Simulation summary

With r2SCAN meta-GGA, we obtain for InZn<sub>2</sub>Cu (No. 11) a 44 component of the elastic stiffness tensor in Voigt notation of 6.0 GPa, a 55 component of the elastic stiffness tensor in Voigt notation of 2.0 GPa, a 66 component of the elastic stiffness tensor in Voigt notation of 35.5 GPa, a 15 component of the elastic stiffness tensor in Voigt notation of -1.7 GPa, a 25 component of the elastic stiffness tensor in Voigt notation of -1.8 GPa and a 35 component of the elastic stiffness tensor in Voigt notation of 0.6 GPa. With r2SCAN meta-GGA, we obtain for WK<sub>3</sub>O<sub>3</sub>F<sub>3</sub> (No. 146) a cohesive energy E<sub>c</sub> including the spin-orbit interaction of 4.88 eV/atom. Calculations on the (100) facet of CoHfP (No. 62) (outermost layer P, subsurface Co) with r2SCAN meta-GGA yield a work function φ of 4.67 eV. With DD-RSH-CAM with spin-orbit coupling, we obtain for LaNa<sub>2</sub>SbS<sub>4</sub> (No. 5) a calculated excess of the smallest direct bandgap over the fundamental bandgap at the DD-RSH-CAM level of 0.00 eV. With r2SCAN with HSE06 band edges, we obtain for a vacancy on the Cu sublattice in AlMg<sub>2</sub>CuSe<sub>4</sub> (No. 121) (in the growth that favours it most) (remark: further charges may be stable) a defect formation energy at the valence band maximum (q = 0) of 0.83 eV and a defect formation energy at the valence band maximum (q = -1) of 1.32 eV. With r2SCAN meta-GGA, we obtain for W<sub>7</sub>Ta<sub>4</sub>Hf<sub>2</sub> (No. 166) a net spin moment of 0.00 μB per atom. Calculations on Sn<sub>2</sub>In<sub>2</sub>S<sub>5</sub> (No. 11) with r2SCAN+rVV10 yield an average volume per atom of 22.8 Å³ per atom. With DFT (PBEsol), we obtain for wurtzite GaP (P63mc) (at 4 GPa) (remark: doubtful) a CBM effective mass of 0.31 mₑ. Measurements on GaP (F-43m) at ambient pressure find an electron mass of 0.35 m_e (298 K). Calculations on CoRe<sub>3</sub> (No. 194) with r2SCAN meta-GGA yield a bulk modulus K of 354 GPa. With HSE06 hybrid DFT, we obtain for the (001) facet of CdPb<sub>2</sub>S<sub>3</sub> (No. 63) (11.7 Å film) a calculated direct band gap of 2.260 eV. Calculations on Ti2V4Ge3C3 (C2/c) with r2SCAN meta-GGA yield a minimum V–C interatomic distance of 2.03 angstrom, a minimum Ti–C interatomic distance of 2.11 angstrom and a minimum V–Ge interatomic distance of 2.64 angstrom. Calculations on the (10-1) facet of Ni<sub>3</sub>Fe<sub>3</sub>B<sub>2</sub> (No. 4) with r2SCAN meta-GGA yield a work function φ of 4.74 eV. Calculations on free holes in NaZn(CO<sub>3</sub>)(OH) (No. 7) with r2SCAN + SOC yield a largest ratio of power factor to scattering time at 600 K of 33 ×10¹⁰ W/(m K² s) and a largest ratio of power factor to scattering time at 900 K of 37 ×10¹⁰ W/(m K² s). Calculations on LaKF<sub>4</sub> (No. 62) with HSE06 hybrid DFT yield a calculated bandgap of 9.36 eV. Calculations on Ba3IrO6 (C2/m) (+2.4% biaxial strain in the (010) plane) with HSE06 hybrid DFT yield a maximum first-shell bond length around iridium of 1.949 angstrom and an out-of-plane strain ε<sub>⊥</sub> for the (010) orientation of -2.313 %. With r2SCAN with HSE06 band edges, we obtain for F substituting for Se in Cu<sub>3</sub>PSe<sub>4</sub> (No. 121) (in the growth that favours it most) a defect formation energy at the valence band maximum (q = -1) of 1.95 eV. Calculations on In<sub>3</sub>BN<sub>4</sub> (No. 215) with rev-vdW-DF2 yield a minimum optical phonon frequency ω<sub>min</sub> at the Γ point (imaginary modes negative) of 119.6 cm⁻¹. Calculations on Ru3Al2Si3 (P-1) with r2SCAN + SOC (remark: The undoped crystal's own electrons and holes change the coefficient by 10 μV/K or more up to 10¹⁸ per cm³ at 300 K, up to 10¹⁹ at 600 K and up to 10²⁰ at 900 K, and the second set's often at heavier doping and lower temperature too. Those values hang on the gap, and on giving electrons and holes the same relaxation time. HSE06 gives these bands a gap of 0.60 eV) yield a 300 K undoped thermopower along the axis of third-highest σ of 259 uV/K, a 600 K undoped thermopower along the axis of third-highest σ of 204 uV/K and a 900 K undoped thermopower along the axis of third-highest σ of 168 uV/K. With r2SCAN+rVV10, we obtain for Cu<sub>3</sub>MgO<sub>6</sub>H<sub>6</sub>Cl<sub>2</sub> (No. 164) a bulk modulus K of 52 GPa. Calculations on Mo<sub>2</sub>HfSiC<sub>4</sub> (No. 156) with DFT (PBEsol) yield a minimum optical phonon frequency ω<sub>min</sub> at the Γ point (imaginary modes negative) of 70.35 cm⁻¹. With HSE06 hybrid DFT, we obtain for Sr<sub>2</sub>MnO<sub>6</sub>H<sub>6</sub> (No. 14) a high-frequency dielectric constant of 2.84, a refractive index (RI) of 1.69, a n<sub>max</sub> − n<sub>min</sub> of 0.005, a sub-gap reflectivity R of 0.065 and an electronic polarisability of 13.5 Å³ per formula unit. With r2SCAN meta-GGA, we obtain for HgCa<sub>4</sub>O<sub>5</sub> (No. 87) (remark: doubtful) a hole effective mass (harmonic mean over directions) of 1.632 mₑ. Calculations on Ti2NbWC3 (titanium niobium tungsten carbide) (Cm, No. 8) ((001) biaxial strain, ε = +1.2%) with r2SCAN meta-GGA yield a unit-cell parameter a of 10.24 angstrom, a b-axis length of 3.123 angstrom, a c lattice constant of 5.285 angstrom, a crystal density of 8.173 g cm⁻³, an avg. NN distance r<sub>NN</sub> of 2.108 angstrom and a minimum first-shell distance around C of 2.088 angstrom. With r2SCAN+rVV10, we obtain for CoSBr (No. 59) a hole DOS effective mass of 1.6 mₑ, a 300 K effective density of valence-band states N<sub>V</sub> of 4.9e+19 per cm³ and an energy offset between the first and second valence bands of 0.21 eV.